Simulation summary

Tl$_2$MnI$_6$O$_{18}$ [R$\bar{3}$, rhombohedral] by r2SCAN meta-GGA (remark: another spin order may be lower) → net magnetic moment 3.00 μB/formula unit
Th2NiP2 [P63/mmc] by r2SCAN meta-GGA → magnetic moment 0.00 μB per formula unit
CsRbAg$_2$PdTe$_3$ [P2$_1$/m, monoclinic] by r2SCAN+rVV10 → total spin moment 0.00 μB/formula unit
RbNaBe$_2$F$_6$ [C2/c, monoclinic] by GGA-PBEsol → total magnetic moment 0.00 μB per formula unit
magnetite (Fe$_3$O$_4$) by r2SCAN+rVV10 → magnetic moment 4.00 μB/formula unit
ZrV$_2$O$_4$ [Imma, orthorhombic] by GGA-PBEsol → magnetic moment 0.00 μB/formula unit
Sc$_2$CuGeO$_5$ [P3m1, trigonal] by HSE06 hybrid DFT (remark: another spin order may be lower) → total magnetic moment 1.00 μB/formula unit
MoBiF [P$\bar{6}$m2, hexagonal] by r2SCAN meta-GGA (remark: another spin order may be lower) → net magnetic moment 1.07 μB/formula unit
CuMgP$_2$O$_7$ [C2/c, monoclinic] by B1WC (remark: another spin order may be lower) → magnetic moment per formula unit 1.00 μB
AgInS$_2$ [R$\bar{3}$m, rhombohedral] by HSEsol → total magnetic moment 0.00 μB per formula unit
BaSnN$_2$ [R$\bar{3}$m, rhombohedral] by r2SCAN meta-GGA → magnetic moment 0.00 μB per formula unit
Hf$_3$GeO$_8$ [I$\bar{4}$2m, tetragonal] by HSE06 hybrid DFT → total spin moment per formula unit 0.00 μB
K$_2$AgPdCl$_6$ [Fm$\bar{3}$m, cubic] by r2SCAN+rVV10 → net moment per formula unit 0.6 μB
Ho$_3$TaN$_4$ [Pm$\bar{3}$m, cubic] by r2SCAN meta-GGA (remark: 4f moments left out) → total spin moment 0.00 μB per formula unit
YScZn [I4mm, tetragonal] by r2SCAN meta-GGA → net magnetic moment 0.00 μB/formula unit
Ta$_2$O$_5$ [C2, monoclinic] by r2SCAN+rVV10 → total magnetic moment 0.00 μB per formula unit